Al$_{5}$In$_{2}$As$_{7}$ in I-4m2; PBEsol; volume of the conventional unit cell: 680.8 Å³; number of atoms in the cell: 28
germanium disulphide in Fdd2; PBE; unit cell volume: 2116 Å³; number of formula units Z: 24
AlSe in I4/mmm; PET-OMAD-S (machine-learned potential); unit cell volume: 157.0 Å³; number of formula units Z: 4
MoTiNb in I4mm; SevenNet-l3i5 (machine-learned potential); cell volume (Z = 2): 99.92 Å³
CrGeSbO$_{6}$ in P4$_{2}$nm; r²SCAN+U; unit-cell volume: 185.0 Å³; number of atoms in the cell: 18
In$_{3}$HfSc$_{2}$ in P4/mmm; LDA; cell volume (6 atoms): 122.3 Å³
Ga$_{2}$ZnNiSr$_{2}$ in Ibam; r2SCAN; conventional cell volume (24 atoms): 563.8 Å³
Ga$_{2}$CuTe$_{4}$ in I-42m; PBEsol; unit cell volume (14 atoms): 393.8 Å³
PdLaSi in P-6m2; LAK; cell volume V: 70.13 Å³; number of atoms in the cell: 3
W$_{2}$V$_{2}$S$_{7}$Te in P3m1; rev-vdW-DF2; unit-cell volume: 221.1 Å³; number of atoms in the cell: 12
CuSbF$_{2}$I$_{2}$ in P4mm; PBE+D3(BJ); conventional cell volume (6 atoms): 134.3 Å³
Bi$_{2}$MnRb$_{4}$ in C222$_{1}$; PBE; unit-cell volume: 1355 Å³; number of formula units Z: 4; volume per atom: 48.40 Å³
V$_{5}$Se$_{2}$S$_{2}$ in C2/m; r2SCAN; cell volume V (Z = 2): 303.1 Å³
Ti$_{2}$Al$_{5}$NaO$_{12}$ in Pbam; r2SCAN; conventional cell volume (Z = 2): 406.0 Å³; volume per atom: 10.15 Å³
InMgSi in I4/mmm; r2SCAN; volume of the conventional unit cell: 250.3 Å³; number of atoms in the cell: 12
Sr2Br2ClI in P3m1; LDA; unit cell volume: 259.8 Å³; number of atoms in the cell: 6